Calculated properties

According to r2SCAN+U, BaTb2Mn2O7 (space group C2/m) has a current spin polarisation P of 100 %.
At the DFT (r2SCAN) level, YSc5Ag4 (space group P4/mmm) shows an ε′(633 nm) of -3.2 and an imaginary permittivity ε″ at 633 nm of 10.
At the DFT (r2SCAN) level, EuRh2P2(001) (space group I4/mmm) (terminated by half a layer of Eu over P) shows an electron work function of 2.33 eV.
At the r2SCAN+SOC level, free carriers (electrons) in palladium(II) sulfite (space group P2_1/m) (remark: The undoped crystal's own electrons and holes change the coefficient by 10 μV/K or more up to 10¹⁸ per cm³ at 900 K, and the second set's often at heavier doping and lower temperature too. Those values hang on the gap, and on giving electrons and holes the same relaxation time. r2SCAN usually makes a gap too narrow. HSE06 gives these bands a gap of 2.38 eV) shows a maximum PF/τ at room temperature of 13 ×10¹⁰ W/(m K² s), a maximum PF/τ at 600 K of 26 ×10¹⁰ W/(m K² s) and a maximum PF/τ at 900 K of 44 ×10¹⁰ W/(m K² s).
According to r2SCAN+SOC, holes in Mg2AsN3 (space group Cmc21) has a Seebeck coefficient (1e+18 cm⁻³ doping, 900 K) of 800 μV K⁻¹, a Seebeck coefficient (1e+19 cm⁻³ doping, 900 K) of 601 μV K⁻¹, a Seebeck coefficient (1e+20 cm⁻³ doping, 900 K) of 404 μV K⁻¹ and a Seebeck coefficient (1e+21 cm⁻³ doping, 900 K) of 214 μV K⁻¹.
At the hybrid DFT (HSE06) level, Ta2Pb2CGe3 (space group Pmm2) shows a lowest zone-centre optic mode frequency (negative when imaginary) of -108.7 cm-1.
According to r2SCAN+rVV10, tantalum triselenide (space group P2_1/m) has an E_exf per unit area of 24.0 meV/Å^2, an E_exf of 55 meV per atom, a N(EF) of the monolayer of 0.15 per eV per atom, a work function of the layer of 4.56 eV and a layer thickness between outermost atomic planes of 7.89 angstrom.
At the r2SCAN+rVV10 level, SrFeC (space group P4/nmm) shows a reflectance at 450 nm of 32 %, a reflectance at 550 nm of 44 %, a reflectance at 633 nm of 50 % and a reflectance at 650 nm of 49 %.
According to DFT (r2SCAN), CsScHf7O16(100) (space group P1) (remark: may be polar) has a surface energy per unit area of 0.99 J/m^2.
According to DFT (r2SCAN), SrPt3In3 (space group Pmmn) has a mean atomic volume of 21.7 Å3/atom.
At the HSE06+SOC level, p-type transport in sodium sulfocyanate (space group Pnma) shows a Seebeck coefficient (1e+18 cm⁻³ doping, 600 K) of 719 μV K⁻¹, a Seebeck coefficient (1e+19 cm⁻³ doping, 600 K) of 520 μV K⁻¹, a Seebeck coefficient (1e+20 cm⁻³ doping, 600 K) of 322 μV K⁻¹ and a Seebeck coefficient (1e+21 cm⁻³ doping, 600 K) of 132 μV K⁻¹.
At the hybrid DFT (HSE06) level, CaPd2Ga3 (space group P6/mmm) shows a theoretical band gap of 0.00 eV.
According to r2SCAN+D3(BJ), BiInSb2Se6 (space group R3m) has a CBM effective mass of 0.16 m_0.
According to r2SCAN with HSE06 band edges, a molybdenum-for-arsenic substitution (Mo_{As}) in alpha-quartz-type gallium(III) arsenate (space group P3_121) (remark: further charges may be stable) has a ZPL (h⁺ capture at q = -1) of 4.41 eV, a Franck–Condon shift for hole capture at charge -1 of 2.15 eV, a mean phonon energy ħω for hole capture at q = -1 of 37 meV, a lower bound on the Huang–Rhys factor S for hole capture in charge state -1 of 57.6, a classical barrier ΔEb for non-radiative hole capture in the -1 charge state of 0.60 eV and a peak photon energy emitted if hole capture by the -1 charge state is radiative of 2.26 eV.
According to PET-OMat-S (machine-learned potential), Ag3AuS2 (space group R32) has a bulk modulus B of 33 GPa.
According to hybrid DFT (HSE06), Cs3Er3US8 (space group R-3m) (remark: 4f levels left out) has a theoretical minimum direct band gap of 2.63 eV.
At the r2SCAN+rVV10 level, C16H18FN (space group C2) shows a hole effective mass along the b axis of 1.0 m_0 and a hole mass along the a-axis of 42 m_0.
According to DFT (r2SCAN), SrPt3Si2 (space group P63/mmc) has a Pt 5d electron count per atom (filled states) of 9.0, an occupied Pt 5d band center relative to the Fermi level of -4.03 eV, a Si 3p electron count per atom (filled states) of 3.0 and an occupied Si 3p band center relative to the Fermi level of -4.21 eV.
At the r2SCAN+rVV10 level, CsMgZnCl5 (space group C2/c) shows an energy above hull (E_hull) of 46 meV per atom, a cohesive energy (E_coh) of 3.31 eV atom⁻¹ and a crystallographic density Dx of 3.03 g/cc.
At the r2SCAN+rVV10 level, Na3PrY2Te6 (space group C2/m) (remark: 4f levels left out) shows an energy above hull (E_hull) of 3 meV per atom, a crystallographic density Dx of 5.01 g/cc and a heat of formation with spin-orbit effects included of -1.561 eV atom⁻¹.
According to r2SCAN+rVV10, Rb5PdPoO2 (space group P4/mmm) has an energy above hull (E_hull) of 15 meV per atom, a cohesive energy (E_coh) of 2.93 eV atom⁻¹, a crystallographic density Dx of 4.27 g/cc and a heat of formation with spin-orbit effects included of -1.043 eV atom⁻¹.
According to r2SCAN shifted to the HSE06 gap, Ba2LaBiO6 (space group R-3) has a refractive index n (λ → ∞) of 2.03, an optical dielectric constant of 4.14, a refractive index at 589 nm of 2.09, a long-wavelength Δn of 0.030, a Δn at 589 nm of 0.033 and a constringence of 24.
At the DFT-PBEsol level, RuCo3Ag (space group R3m) shows a mean atomic volume of 12.4 Å3/atom.
According to SevenNet-0 (machine-learned potential), LaPt3Zn2 (space group P6/mmm) (remark: without LO-TO splitting) has a highest optical phonon frequency at Γ of 204 cm-1.
At the DFT (r2SCAN) level, Hf2Pt3Cu (space group P4mm) shows a reflectance at 450 nm of 43 %, a reflectance at 550 nm of 40 %, a reflectance at 633 nm of 33 % and a reflectance at 650 nm of 32 %.
According to r2SCAN+rVV10, NaInTe2 (space group Ibam) (no spin) has a crystallographic density Dx of 5.27 g/cc and a cohesive energy (E_coh) of 2.93 eV atom⁻¹.
At the DFT (r2SCAN) level, Mg2In3Ga (space group Pmm2) shows an In 5s electron count per atom (filled states) of 1.3, an occupied In 5s band center relative to the Fermi level of -5.25 eV, an In 5p electron count per atom (filled states) of 2.3, an occupied In 5p band center relative to the Fermi level of -3.10 eV, a Ga 4s electron count per atom (filled states) of 1.4 and an occupied Ga 4s band center relative to the Fermi level of -5.93 eV.
According to DFT (r2SCAN), an atomically thin sheet of Mo2SSe3 (space group Pmc2_1) (2-layer stack) (remark: doubtful) has a CBM depth below vacuum of 4.42 eV.
According to DFT-PBEsol, MgAg2SiS4 (space group I-42m) has a single-crystal elastic constant C33 of 84.14 GPa, a single-crystal elastic constant C44 of 23.83 GPa, a Poisson's ratio (Hill) of 0.378, a polycrystalline longitudinal sound velocity of 4.858 km/s, a transverse sound velocity vt of the polycrystalline aggregate of 2.151 km/s and a Debye temperature from elastic constants of 261.6 K.
According to r2SCAN with HSE06 band edges, interstitial sulfur (S_{i}) in Bi3In5S12 (space group C2/m) (remark: further charges may be stable) has a (0/2-) charge transition level above the VBM of 2.07 eV and a (0/2-) charge transition level below the CBM of 0.03 eV.
According to r2SCAN+rVV10, CaLa2ScTe4 (space group P2/m) has a mean ε2 over 800–2500 nm (interband only, no Drude term) of 4.9.
According to PET-OMat (a learned potential that was trained on PBE), at its own relaxed structure and not DFT's, A15 Zr3Au has an E_f of -0.36 eV atom⁻¹.